Simulation summary

| formula | space group | method | remark | net magnetic moment [μB per formula unit] |
|---|---|---|---|---|
| TaOsIr | Ama2, no. 40 | r²SCAN | - | 0.00 |
| NaAgAs | Imm2, no. 44 | r²SCAN | - | 0.00 |
| RbLaCu₂O₄ | P4/mmm, no. 123 | r²SCAN | - | 0.00 |
| Mg₂Al₇ | P3̄1m, no. 162 | r²SCAN | - | 0.00 |
| stannite-type Cu₂CoGeSe₄ | - | SOGGA | not the ground state | 2.36 |
| kesterite Cu2ZnSnSe4 | I-4 | HSE | - | 0.00 |
| elpasolite Cs₂NaLaCl₆ | Fm3̄m, no. 225 | HSE | - | 0.00 |
| Cs₈Fe₈SnSi₁₅O₄₈ | P1, no. 1 | r2SCAN+U | - | 0.00 |
| MnCoNiAu₆ | Cm, no. 8 | GGA-PBEsol | another spin order may be lower | 6.19 |
| Ba₃MgCd₅As₆ | I4̄m2, no. 119 | HSE06+D3 | - | 0.00 |
| beta-Li₂SO₄ | - | r²SCAN | - | 0.00 |
| lime (CaO) | - | r²SCAN | - | 0.00 |
| CoCu | Cmmm, no. 65 | rev-vdW-DF2 | another spin order may be lower | 1.60 |
| BeMnSe₂ | I4̄2d, no. 122 | TASK | - | 0.00 |
| Ba₄Bi₅Te₃ | P4/mmm, no. 123 | r²SCAN | - | 0.00 |
| FeNbTe₄ | P2/m, no. 10 | GGA-PBE | another spin order may be lower | 0.69 |
| TiTaN | P3m1, no. 156 | r²SCAN | - | 0.00 |
| YAuTe2 | C2/m | rev-vdW-DF2 | - | 0.00 |
| Li₂BeF₄ | Cmcm, no. 63 | r²SCAN | - | 0.00 |
| IrCo₂Ag | R3̄m, no. 166 | r²SCAN | another spin order may be lower | 3.82 |
| Pb₂Mn₂STe₃ | C2/m, no. 12 | r²SCAN | not the ground state | 10.0 |
| GdZr4C4N | P4/nmm | r²SCAN | the magnetic order is undecided | 6.98 |
| NaSn₂P₃ | Cmc2₁, no. 36 | r²SCAN | - | 0.00 |
| Mn₂GeI₆ | P3̄1m, no. 162 | r²SCAN | not the ground state | 10.00 |
| IrNi₄Ag | P3m1, no. 156 | PBEsol+SOC | another spin order may be lower | 2.80 |
| KMo₂F₆ | I4/mmm, no. 139 | r2SCAN+U | - | 0.00 |
| NiAuF | Pmn2₁, no. 31 | r²SCAN | - | 0.00 |
| AgCu₂TaTeSe₃ | Cm, no. 8 | r²SCAN | - | 0.00 |
| PtFe | P4/mmm, no. 123 | r2SCAN+rVV10 | - | 3.23 |
| Sr₂CuNTe | P4/mmm, no. 123 | r2SCAN+rVV10 | - | 0.00 |
| AgCd₂AlSe₄ | I4̄2m, no. 121 | HSE | - | 0.00 |
| Mg8Al16Ge8PN31 | Cm | r2SCANh | - | 0.00 |